First-principles data

At the r2SCAN level, a randomly mixed alloy of LaTi₀.₅Cr₁.₅Al₂₀ (Fd3̄m) shows an average magnitude of the local Cr spin moment (atomic spheres) of 1.69 μB and an average magnitude of the local Ti spin moment (atomic spheres) of 0.06 μB. At the r2SCAN level, a random alloy of SrON (I4/mmm) shows an average magnitude of the local N spin moment (atomic spheres) of 0.15 μB. At the r2SCAN level, a randomly mixed alloy of La₃Ir₀.₆₂₅Ta₀.₃₇₅O₇ (Cmcm) shows an average magnitude of the local Ir spin moment (atomic spheres) of 0.79 μB and an average magnitude of the local O spin moment (atomic spheres) of 0.05 μB. According to r2SCAN, a randomly mixed alloy of Cu₂Hg₀.₅Fe₀.₅SiS₄ (Pmn2₁) has an average magnitude of the local Fe spin moment (atomic spheres) of 3.23 μB. According to r2SCAN+U, a random alloy of LaTi0.25Y0.75O3 (Pnma) has an average magnitude of the local Ti spin moment (atomic spheres) of 0.68 μB. At the r2SCAN+U level, a randomly mixed alloy of V₀.₂₅Ru₀.₇₅O₂ (P4₂/mnm) shows an average magnitude of the local Ru spin moment (atomic spheres) of 0.89 μB and an average magnitude of the local V spin moment (atomic spheres) of 0.89 μB.